DFT results

crystal, space group, case, functional, binding energy of one added H atom [eV], volume that one added H atom takes up [Å³], change of the cell's net moment with one H atom added [μB]
V13Sc6C18, R-3, H_i center, DFT-r2SCAN, 1.18, 0.4, 0.00